Calculated properties

r2SCAN+U predicts that trigonal K3CeU2O9 (space group P3m1) has a magnetisation of 0.048 T.
r2SCAN+U gives AlMoO3 (space group P21/m) an electron mass (along b) of 0.72 m_e, an electron mass (at 35° from the normal to the ab plane) of 0.85 m_e and an electron mass (at 35° from a) of 1.1 m_e.
r2SCAN+U predicts that orthorhombic Ca3Cu2V3O12 (space group Fddd) has a volume of 12 Å³/atom.
DFT (r2SCAN) predicts that orthorhombic Rh2CuZn3 (space group Cmmm) has a mean Bader charge (Rh) of -0.57 e, a mean Bader charge (Cu) of -0.01 e and a mean Bader charge (Zn) of 0.38 e.
DFT (r2SCAN) predicts that monoclinic Ba8Sn2Ge (space group C2/m) has a magnetisation of 0.089 T and a spin polarisation at Fermi level of 59 %.
DFT (r2SCAN) predicts that MoMn5Co6 (space group Immm) has a field gradient Vzz (Mo) of -0.66 ×10²¹ V/m², a field gradient's asymmetry (Mo) of 0.86, a quadrupole coupling size (Mo) of 0.350 MHz and a highest NQR line (Mo) of 0.095 MHz.
HSE06+BSE predicts that tetragonal Cs2PdH4 (space group P42/mnm) (+2.4% uniaxial strain along [001]) has an energy of the lowest bright exciton of 3.040 eV.
DFT-PBEsol gives tetragonal Ta2W2Cu (space group I4/mmm) a lowest optical phonon at the zone centre (negative if imaginary) of 100.9 cm⁻¹.
DFT (r2SCAN) predicts that hexagonal Sr3GaN3 (space group P63/m) has a rms displacement along one axis at 298 K (Sr) of 0.085 Å, a rms displacement along one axis at 298 K (Ga) of 0.077 Å and a rms displacement along one axis at 298 K (N) of 0.090 Å.
DFT-PBEsol predicts that monoclinic AlGaP2O8 (space group C2) has a formation energy of -2.4 eV/atom.
r2SCAN+U predicts that KGdCoO3 (space group Cmcm) has a net magnetic moment of 0.7 μB/atom.
DFT (r2SCAN) gives tetragonal HfAu2 (space group I4/mmm) a density of 17.27 g/cm³, an energy above competing phases of -40 meV/atom, a cohesive energy of 5.00 eV/atom and a states at Fermi level of 0.37 per eV per atom.